r2SCAN+rVV10 gives 2H-molybdenum disulfide a mean linear thermal expansion (1000 K) of 8.2 ppm/K and a mean linear thermal expansion (1300 K) of 8.3 ppm/K.

r2SCAN+U gives NiTi2O5 (Cmcm) a mean linear thermal expansion (200 K) of 5.2 ppm/K, a mean linear thermal expansion (300 K) of 6.8 ppm/K, a mean linear thermal expansion (400 K) of 7.6 ppm/K, a mean linear thermal expansion (500 K) of 8.1 ppm/K, a mean linear thermal expansion (700 K) of 8.5 ppm/K and a mean linear thermal expansion (1000 K) of 8.8 ppm/K.

r²SCAN gives L12 TaRh3 (Pm-3m) a mean linear thermal expansion (1000 K) of 8.1 ppm/K and a mean linear thermal expansion (1300 K) of 8.2 ppm/K.

r²SCAN predicts that magnesium orthovanadate (R-3m, rhombohedral) has a mean linear thermal expansion (100 K) of 2.9 ppm/K, a mean linear thermal expansion (200 K) of 6.9 ppm/K, a mean linear thermal expansion (300 K) of 8.8 ppm/K, a mean linear thermal expansion (400 K) of 9.8 ppm/K, a mean linear thermal expansion (500 K) of 10.4 ppm/K and a mean linear thermal expansion (700 K) of 10.9 ppm/K.